crystal	symmetry	case	lab value	functional	remark	result
BiAg5Se4	#71	-	-	r2SCAN	-	electron band mass 0.25 mₑ
CmBr4	#2	-	-	r²SCAN+rVV10	-	electron band mass 14.00 mₑ
SiGe(110) with an YRh overlayer	-	-	-	r2SCAN	-	γ_int -0.15 J/m2
La3Zn4Ga4	Immm	-	-	r2SCAN	-	11 component of the elastic stiffness tensor in Voigt notation 106 GPa; 12 component of the elastic stiffness tensor in Voigt notation 40.4 GPa; 13 component of the elastic stiffness tensor in Voigt notation 54.1 GPa; 22 component of the elastic stiffness tensor in Voigt notation 144 GPa; 23 component of the elastic stiffness tensor in Voigt notation 43.9 GPa; 33 component of the elastic stiffness tensor in Voigt notation 128 GPa
Li10Zn3Ge4O16	P1	-	-	r2SCAN	-	dNN(Ge–O) 1.74 Å; dNN(Li–O) 1.86 Å; dNN(Zn–O) 1.93 Å
HgCdS2	Pmn21	Hg on Cd's site, in the growth that favours it most	-	r²SCAN+rVV10 with HSE06 band edges	-	energy of formation for net charge +2 with the electron chemical potential at the VBM 0.23 eV; energy of formation for net charge 0 with the electron chemical potential at the VBM 0.10 eV
NH4(HCl)4Cl	I41/a	-	-	r²SCAN+rVV10 shifted to the HSE06 gap	-	long-wavelength index of refraction 1.54; optical dielectric constant 2.38; index of refraction at 589 nm 1.56; double refraction at long wavelengths 0.004; optical birefringence at 589 nm 0.004; Abbe number 49
ScPd5As	P4/mmm	(113) surface	-	r2SCAN	-	electron work function 4.7 eV
HfYGe4	#38	-	-	r2SCAN	-	D(EF) with spin-orbit interaction 0.25 per eV per atom
AlAs/GaAs interface on GaAs0.4375P0.5625(001)	-	-	the interface of GaAs with AlAs: conduction band offset = 0.29 eV (AlAs's edge is the higher, 300 K), valence band offset = 0.45 eV (GaAs's edge is the higher)	HSE06+SOC	-	electron barrier from AlAs into GaAs 0.252 eV; hole barrier from AlAs into GaAs -0.614 eV; computed band gap Eg of AlAs 1.78 eV; computed band gap Eg of GaAs 1.42 eV
Ni3Pt4Al	I4/mmm	-	-	r2SCAN	-	ΔEf -0.4 eV atom⁻¹
In3Np	#221	-	-	r2SCAN	-	imaginary part of the dielectric constant due to interband transitions at 0.5 eV 83; imaginary part of the dielectric constant due to interband transitions at 0.75 eV 46; imaginary part of the dielectric constant due to interband transitions at 1 eV 34; imaginary part of the dielectric constant due to interband transitions at 1.25 eV 36; imaginary part of the dielectric constant due to interband transitions at 1.5 eV 41; imaginary part of the dielectric constant due to interband transitions at 2 eV 28
Ru5Nb4Ta	#10	at 7.5 GPa	-	revTPSS	-	density of states within about 0.2 eV of the Fermi energy 0.659 states/eV per atom
HfLi2Br2I4	#12	-	-	LAK	doubtful: it includes the strain energy of another functional's geometry	ΔEf -1.4 eV atom⁻¹
AlTl8	#12	-	-	HSE06	-	computed energy band gap 0.0 eV
CoWNb	#70	-	-	r2SCAN	-	D(EF) with spin-orbit interaction 1.01 per eV per atom; spin-orbit-corrected cohesive energy E_coh 6.17 eV atom⁻¹
Tl3UTe4	P2/c	-	-	r²SCAN+rVV10	-	average Tl Bader charge 0.46 e; average U Bader charge 1.71 e; average Te Bader charge -0.77 e
Rh2ZnPdBi8	Fmmm	-	-	HSE06	-	density of states within about 0.4 eV of the Fermi energy 0.323 states/eV per atom
In3O4	#227	-	-	HSE06	-	mass per unit volume 6.86 g/cm³; energy above the convex hull of competing phases 137 meV per atom
HfSb	#63	-	-	r2SCAN	-	ΔEf -0.6 eV atom⁻¹
Mg2(SeO3)F2	Pnma	-	-	r2SCAN	-	selenium 4p occupation number per atom 2.1; occupied Se 4p band center relative to the valence band maximum -4.41 eV; oxygen 2p occupation number per atom 5.1; occupied O 2p band center relative to the valence band maximum -2.32 eV; fluorine 2p occupation number per atom 5.8; occupied F 2p band center relative to the valence band maximum -3.49 eV
LiHg2IO6	R-3	-	-	r2SCAN	-	E_hull 0.0 meV per atom; cohesive energy of the solid 2.75 eV atom⁻¹; mass per unit volume 8.65 g/cm³; spin-orbit-corrected formation energy per atom -0.653 eV atom⁻¹
BiGaO3	R-3	-	-	r2SCAN	-	volume per atom 15 Å³ per atom
InSc3Cu3Ba3O12	#23	-	-	r²SCAN+U	-	volume per atom 14 Å³ per atom
NiGe2SeTe2	I4/mmm	on the lattice of SnGe2SeTe2	-	PBEsol+DMFT	-	largest persistent d-electron local moment in the paramagnet 0.848 μB; highest instantaneous on-site magnetic moment of the d electrons 1.083 μB; mass enhancement factor 3.391
PaNH2	#59	-	-	r2SCAN	-	m*h,a 0.30 mₑ; hole eff. mass (b direction) 0.33 mₑ; hole mass parallel to the c-axis 1.0 mₑ
CeTlRbCl6	#163	-	-	r²SCAN+rVV10	-	dNN(Ce–Cl) 2.63 Å; dNN(Tl–Cl) 3.16 Å; dNN(Rb–Cl) 3.28 Å
RuO2	P42/mnm	-	-	PBEsol+DMFT	-	largest persistent d-electron local moment in the paramagnet 0.676 μB; highest instantaneous on-site magnetic moment of the d electrons 1.669 μB; mass enhancement factor 1.702
MgHgZn2Se4	I-42m	-	-	r²SCAN+SOC	-	S_undoped(900 K) -555 uV/K
GaBr2I	#194	biaxially strained by -1.5% in the (11-20) plane, cell otherwise fixed	-	PET-OMat-S (machine-learned potential)	-	ΔE vs. the undeformed cell 2.526 meV per atom; avg. in-plane stress (+ = tension) -0.640 GPa
chalcopyrite zinc silicon arsenide	-	T/K = 300	-	r2SCAN	-	cubic anharmonic force as a percentage of the harmonic force at classical thermal displacements 16; percent of heat-carrying phonon scattering due to four-phonon processes 9; off-diagonal contribution to lattice thermal conductivity in percent 1
zirconia	#12	-	-	r2SCAN	-	average Zr Bader charge 2.67 e; average O Bader charge -1.34 e